crystal & space group & theory & result \\
\hline
Fr2LiGdCl6 & Fm-3m & r2SCAN+rVV10 shifted to the HSE06 gap & static index of refraction (electronic only) 1.70; clamped-ion dielectric permittivity ε(∞) 2.90; refractive index n (λ = 589 nm) 1.72; Abbe number 55; E_onset (direct absorption, α = 1/μm) 6.22 eV; computed absorption onset energy minus bandgap 0.07 eV \\
Gd3AuO6 & P-1 & r2SCAN shifted to the HSE06 gap & static index of refraction (electronic only) 2.15; clamped-ion dielectric permittivity ε(∞) 4.62; refractive index n (λ = 589 nm) 2.21; Δn (long-wavelength limit) 0.259; Δn at 589 nm 0.306; Abbe number 24 \\
Gd2Sc2BI5 & C2/m & r2SCAN+rVV10 shifted to the HSE06 gap & static index of refraction (electronic only) 3.84; clamped-ion dielectric permittivity ε(∞) 14.7; refractive index n (λ = 589 nm) 2.41; Δn (long-wavelength limit) 2.238; Δn at 589 nm 0.958; E_onset (direct absorption, α = 1/μm) 0.46 eV \\
LaZn3As3 & Pnma & r2SCAN shifted to the HSE06 gap & static index of refraction (electronic only) 3.88; clamped-ion dielectric permittivity ε(∞) 15.0; refractive index n (λ = 589 nm) 4.68; Δn (long-wavelength limit) 0.171; Δn at 589 nm 0.398; E_onset (direct absorption, α = 1/μm) 0.97 eV \\
Na2BaCuF8 & P-1 & r2SCAN shifted to the HSE06 gap & static index of refraction (electronic only) 1.58; clamped-ion dielectric permittivity ε(∞) 2.50; refractive index n (λ = 589 nm) 1.61; Δn (long-wavelength limit) 0.143; Δn at 589 nm 0.168; Abbe number 23 \\
Rb2K3InI6 & C2/m & r2SCAN+rVV10 shifted to the HSE06 gap & static index of refraction (electronic only) 1.84; clamped-ion dielectric permittivity ε(∞) 3.38; refractive index n (λ = 589 nm) 1.90; Δn (long-wavelength limit) 0.009; Δn at 589 nm 0.011; Abbe number 17 \\
PbSb2O6-type CaSb2O6 & P-31m & r2SCAN shifted to the HSE06 gap & static index of refraction (electronic only) 1.81; clamped-ion dielectric permittivity ε(∞) 3.28; refractive index n (λ = 589 nm) 1.84; Δn (long-wavelength limit) 0.063; Δn at 589 nm 0.066; Abbe number 47 \\
Na3Ca2NpSe6 & C2/m & r2SCAN+rVV10 shifted to the HSE06 gap & static index of refraction (electronic only) 2.51; clamped-ion dielectric permittivity ε(∞) 6.32; refractive index n (λ = 589 nm) 2.81; Δn (long-wavelength limit) 0.154; Δn at 589 nm 0.400; E_onset (direct absorption, α = 1/μm) 1.44 eV \\
C14H16Ag2F6N6O8S2 & C2/m & r2SCAN+rVV10 shifted to the HSE06 gap & static index of refraction (electronic only) 1.68; clamped-ion dielectric permittivity ε(∞) 2.83; refractive index n (λ = 589 nm) 1.73; Δn (long-wavelength limit) 0.150; Δn at 589 nm 0.171; Abbe number 13 \\
MgSnP2O7 & P-1 & r2SCAN shifted to the HSE06 gap & static index of refraction (electronic only) 1.78; clamped-ion dielectric permittivity ε(∞) 3.18; refractive index n (λ = 589 nm) 1.82; Δn (long-wavelength limit) 0.037; Δn at 589 nm 0.042; Abbe number 34 \\
Ag3Rh2NpS6 & C2/m & r2SCAN shifted to the HSE06 gap & static index of refraction (electronic only) 3.86; clamped-ion dielectric permittivity ε(∞) 14.9; refractive index n (λ = 589 nm) 3.73; Δn (long-wavelength limit) 0.464; Δn at 589 nm 0.334; E_onset (direct absorption, α = 1/μm) 1.13 eV \\
CuC6N2H4SCl & Ima2 & r2SCAN+rVV10 shifted to the HSE06 gap & static index of refraction (electronic only) 2.16; clamped-ion dielectric permittivity ε(∞) 4.67; refractive index n (λ = 589 nm) 2.27; Δn (long-wavelength limit) 0.616; Δn at 589 nm 0.756; E_onset (direct absorption, α = 1/μm) 1.78 eV \\